## tungsten tin rhenium sulfide (WSn2ReS8) in P3m1, #156
r²SCAN+rVV10 results
electronic DOS in a window of about ±0.4 eV centered on the Fermi energy: 0.180 states/eV per atom

## IrReV$_2$ in Fm$\bar{3}$m
DFT (r2SCAN) results
bulk modulus B$_0$: 276 GPa

## CsAgZrSe3 in Cmcm
r²SCAN+rVV10 results
ρ: 5.69 g/cm^3
E$_{coh}$: 4.26 eV atom⁻¹

## Rb2PtH6 in Fm-3m
hybrid DFT (HSE06) results
calculated bandgap: 5.08 eV

## AcTlSe$_2$ in R$\bar{3}$m
DFT (r2SCAN) results
ρ: 7.07 g/cm^3
decomposition energy ΔE$_d$ (compound minus competing phases): 3 meV/atom
E$_{coh}$: 4.33 eV atom⁻¹

## dibarium nitride in R$\bar{3}$m
r²SCAN+rVV10, from the optical spectrum results
Drude plasma frequency: 2.15 eV

## CsLuS2 in R-3m
DFT (r2SCAN) results
electronic dielectric constant: 4.76

## AuBeCsS$_2$ in Fmmm
HSEsol results
calculated bandgap: 2.87 eV

## In$_2$Ba$_3$O$_6$ in I4/mmm
the Wannier-Mott model (on r²SCAN's masses and permittivity) results
E$_b$ (Wannier-Mott): 0.231 eV
Wannier-Mott exciton radius: 7.3 Å

## Mn$_2$Ba$_2$Sb$_2$O in P6$_3$/mmc
r²SCAN+rVV10 results
m$_e$*: 0.50 m_0

## SnIn$_3$ in I4/mmm
PBE+D3(BJ) results
ΔE$_f$: 0.00 eV atom⁻¹

## Al$_4$CoFe$_4$W in P4/nmm
DFT (r2SCAN) results
average volume per atom: 11.7 Å3/atom

## rock-salt barium sulfide in Fm$\bar{3}$m, under biaxial strain of +1.5% in the (111) plane, other dimensions fixed
GW (G₀W₀@PBE) results
calculated bandgap: 3.49 eV
measured: unstrained BaS (NaCl type, Fm-3m): band gap = 3.81 eV (single crystal, 2 K, indirect, X conduction band to Γ valence band)

## As2Se3 in R-3m
an independent-particle absorption spectrum (r²SCAN+rVV10, shifted to HSE06's gap) results
photovoltaic efficiency limit for an absorber thickness of 100 nm: 21.2 %
optical birefringence at 589 nm: 0.007
real part of the complex refractive index at 589 nm: 6.03
calculated offset of the absorption edge above E$_g$: 0.17 eV
measured: As2Se3 (amorphous): refractive index = 2.81 (at 1560 nm, fiber core glass)

## luzonite-type In$_{0.25}$Ga$_{0.75}$P in P$\bar{4}$3m
DFT-LDA results
remark: doubtful: it includes the strain energy of another functional's geometry
ΔH$_{mix}$ relative to InP (F$\bar{4}$3m) and GaP (F$\bar{4}$3m): 21.87 meV/atom

## SrP in P$\bar{6}$2m
r²SCAN+rVV10 results
ρ: 3.50 g/cm^3
decomposition energy ΔE$_d$ (compound minus competing phases): -19 meV/atom
E$_{coh}$: 4.00 eV atom⁻¹

## Al$_3$AsP$_2$ in P4$_2$/mmc
DFT (r2SCAN) results
net magnetic moment μ: 0.00 μB per atom

## pyrargyrite silver thioantimonite
DD-r²SCANH with spin-orbit coupling results
excess of the smallest direct bandgap over the fundamental bandgap at the DD-r2SCANH level: 0.54 eV

## Hf2Se3S in Cm, sheet, 1 layer
PBE+D3(BJ) results
cleavage energy: 0.41 J/m²

## cesium sodium gadolinium chloride in Fm$\bar{3}$m
DFT (PBE) results
ρ: 3.33 g/cm^3
decomposition energy ΔE$_d$ (compound minus competing phases): -17 meV/atom
E$_{coh}$: 3.66 eV atom⁻¹
measured: density = 3.52 g/cm³

## Zn$_2$Na$_2$AsP in P$\bar{6}$m2
DFT (r2SCAN) results
ω$_{max}$(Γ) without LO-TO splitting: 311 1/cm
position of the strongest Raman peak: 280 1/cm
Raman scattering efficiency of the strongest peak above 50 cm⁻¹: 527.6 10⁻⁹ per cm and steradian
combined scattering efficiency of all Raman peaks above 50 cm⁻¹ (longitudinal optical phonons omitted): 652.7 10⁻⁹ per cm and steradian
integrated intensity of the strongest Raman peak relative to the total above 50 cm⁻¹ (LO modes excluded): 81 %

## Se$_8$S$_2$I$_4$ in P1
r²SCAN+rVV10 results
calculated E$_g$^dir: 1.23 eV

## SnBi$_2$S$_5$ in Pbam
hybrid DFT (HSE06) results
calculated E$_g$^dir: 0.72 eV

## BaAl$_2$O$_7$B$_2$ in R32
DFT (r2SCAN) results
ρ: 3.02 g/cm^3
decomposition energy ΔE$_d$ (compound minus competing phases): 16 meV/atom
E$_{coh}$: 6.52 eV atom⁻¹

## rock-salt SnP in Fm-3m
DFT (PBEsol) results
ρ: 5.928 g/cm^3
mean nearest-neighbour (NN) spacing: 2.757 Å
length of lattice vector a: 5.515 Å
average distance from the P site to its 6 nearest neighbors: 2.757 Å
measured: density = 5.86 g/cm³ (NaCl type, high-pressure phase quenched to ambient, powder X-ray diffraction), a = 5.536 Å (NaCl type, high-pressure phase quenched to ambient, powder X-ray diffraction)

## LiTaRu2 in Fm-3m
DFT (r2SCAN) results
ρ: 11.57 g/cm^3
decomposition energy ΔE$_d$ (compound minus competing phases): 60 meV/atom
E$_{coh}$: 5.74 eV atom⁻¹
Fermi-level density of states: 0.77 per eV per atom

## Mo$_2$Fe$_2$O$_9$ in Immm
r²SCAN+U results
ρ: 2.52 g/cm^3

## nickel trifluoride in R$\bar{3}$
PBE+U results
average volume per atom: 11.7 Å3/atom

## CaCo2B2 in I4/mmm
DFT (r2SCAN) results
ρ: 4.82 g/cm^3
E$_{coh}$: 5.13 eV atom⁻¹
Fermi-level density of states: 0.16 per eV per atom

## La2Au in Pnma
DFT (PBE) results
ΔE$_f$: -0.57 eV atom⁻¹

## InBP2 in R3m, (11-20) surface, 7.4 Å film
DFT (PBE) results
calculated bandgap: 0.60 eV

## B2 titanium aluminide in Pm$\bar{3}$m, fixed TiMo cell
rev-vdW-DF2 results
electronic DOS in a window of about ±0.2 eV centered on the Fermi energy: 1.124 states/eV per atom
mean Fermi speed: 2.734 10⁵ m/s